DFT results

r2SCAN gives tetragonal Fe₄Ni₂B₃ (I4/mcm) a conventional cell volume of 321.8 Å³ and a number of atoms in the cell of 36.

r2SCAN predicts that tetragonal YRu₄Sn₆ (I-42m) has a conventional cell volume of 462.0 Å³, a number of formula units Z of 2 and a volume per atom of 21.00 Å³.

EAM (force field) predicts that Mo3Cu (Pm-3n) has a conventional cell volume of 123.9 Å³ and a number of atoms in the cell of 8.

r2SCAN+rVV10 gives Os4Te3Se5 (P1) a conventional cell volume of 231.7 Å³ and a number of formula units Z of 1.

PBEsol gives InAl5As3P3 (P3m1) a conventional cell volume of 269.4 Å³, a number of formula units Z of 1 and a volume per atom of 22.45 Å³.

GAM predicts that tetragonal Co₂MnAl (P4/mmm) (remark: doubtful) has a conventional cell volume of 47.76 Å³ and a number of atoms in the cell of 4.

r2SCAN+rVV10 predicts that monoclinic SeOF₂ (P2₁) has a conventional cell volume of 216.6 Å³, a number of atoms in the cell of 16 and a volume per atom of 13.54 Å³.

PBE predicts that trigonal HgCdSe₂ (P3m1) has a conventional cell volume of 121.5 Å³ and a number of formula units Z of 1.

r2SCAN predicts that laihunite (Fe₃Si₂O₈) has a conventional cell volume (Z = 2) of 282.4 Å³.

r2SCAN gives NbMnGa2 (P4/mmm) a conventional cell volume (4 atoms) of 61.44 Å³ and a volume per atom of 15.36 Å³.

HSE06+D3 predicts that triclinic As₂S₃ (P-1) has a conventional cell volume of 514.5 Å³, a number of formula units Z of 4 and a volume per atom of 25.72 Å³.

mBEEF gives trigonal CaMg₅As₄ (P-3m1) a conventional cell volume of 221.5 Å³ and a number of formula units Z of 1.